Computed values

Hf2AgAu3 (P4mm) by r²SCAN => distance to the convex hull 42 meV/atom, atomization energy per atom 4.77 eV per atom, electronic density of states at the Fermi level N(EF) 0.29 per eV per atom, unenhanced Sommerfeld coefficient γ 4.08 mJ/(mol K²), ρ_calc 15.91 g/cc, formation enthalpy with spin-orbit coupling -0.487 eV per atom
fibrous red elemental phosphorus (P) by r2SCAN+rVV10 => Cv (T = 50 K) 3.7 J/(mol K), Cv (T = 100 K) 8.7 J/(mol K), Cv (T = 200 K) 17.0 J/(mol K), Cv (T = 298 K) 20.6 J/(mol K), Cv (T = 600 K) 23.7 J/(mol K), Cv (T = 1000 K) 24.5 J/(mol K); vs expt.: P (α, white, I-43m): heat capacity 23.84 J/(mol K) (298.15 K)
CoNi2InSb (P-6m2) by PBEsol+DMFT => Sommerfeld parameter γ 17.520 mJ/(mol K²)
YTiO (P4/nmm) by PBEsol+DMFT => Sommerfeld parameter γ 9.507 mJ/(mol K²)
Ti4Mn3Co (P4/mmm) by r²SCAN => distance to the convex hull 4 meV/atom, atomization energy per atom 4.35 eV per atom, electronic density of states at the Fermi level N(EF) 0.64 per eV per atom, unenhanced Sommerfeld coefficient γ 12.16 mJ/(mol K²), ρ_calc 6.42 g/cc
Y₂PdPt₃Ge₄ (P4̄m2) by r²SCAN => distance to the convex hull 4 meV/atom, atomization energy per atom 5.42 eV per atom, electronic density of states at the Fermi level N(EF) 0.49 per eV per atom, unenhanced Sommerfeld coefficient γ 11.4 mJ/(mol K²), ρ_calc 10.47 g/cc, formation enthalpy with spin-orbit coupling -0.915 eV per atom
CrMn₂AlB₄ (Pmmm) by PBEsol+DMFT => Sommerfeld parameter γ 24.328 mJ/(mol K²)
Zr₀.₇₃Al₀.₂₇ metallic glass by r²SCAN (remark: a learned potential made the glass) => vibrational entropy at 300 K 4.16 k_B per atom, zero-point vibrational energy (ZPVE) 31.2 meV/atom
B2 CoGa (Pm3̄m), uniaxial strain ∥ [001]: +3.6% by PBEsol+DMFT => Sommerfeld parameter γ 4.430 mJ/(mol K²)
Ti6Al2N (Fm-3m) by PBEsol+DMFT => Sommerfeld parameter γ 36.711 mJ/(mol K²)
BiIn₂SnSe₄ (P2/m) by r2SCAN+rVV10 => distance to the convex hull 98 meV/atom, atomization energy per atom 3.21 eV per atom, electronic density of states at the Fermi level N(EF) 0.34 per eV per atom, unenhanced Sommerfeld coefficient γ 6.48 mJ/(mol K²), ρ_calc 6.79 g/cc, formation enthalpy with spin-orbit coupling -0.430 eV per atom
CeCr₄Al₈ (I4/mmm) by r²SCAN => distance to the convex hull 5 meV/atom, atomization energy per atom 3.88 eV per atom, electronic density of states at the Fermi level N(EF) 0.35 per eV per atom, unenhanced Sommerfeld coefficient γ 10.8 mJ/(mol K²), ρ_calc 4.34 g/cc
VW₂CN₂(112̄0) (P6̄m2), 4.3 Å slab by PBEsol+DMFT => Sommerfeld parameter γ 11.682 mJ/(mol K²)
V2Pd9Cu (P4/mmm) by r²SCAN => distance to the convex hull 6 meV/atom, atomization energy per atom 4.40 eV per atom, electronic density of states at the Fermi level N(EF) 1.00 per eV per atom, unenhanced Sommerfeld coefficient γ 28.3 mJ/(mol K²), ρ_calc 10.8 g/cc
Nb₅As₃ (Pnma) by r²SCAN => distance to the convex hull 4 meV/atom, atomization energy per atom 5.77 eV per atom, electronic density of states at the Fermi level N(EF) 0.52 per eV per atom, unenhanced Sommerfeld coefficient γ 9.84 mJ/(mol K²), ρ_calc 8.38 g/cc; vs expt.: density 8.46 g/cm³ (Hf5As3 type, X-ray density, X-ray diffraction)
TiO2 (P-1) by r2SCAN, harmonic, at constant volume => CV(298 K) from r2SCAN harmonic phonons 54.9 J/(mol K); vs expt.: TiO2 (rutile, P42/mnm): heat capacity 56.7 J/(mol K)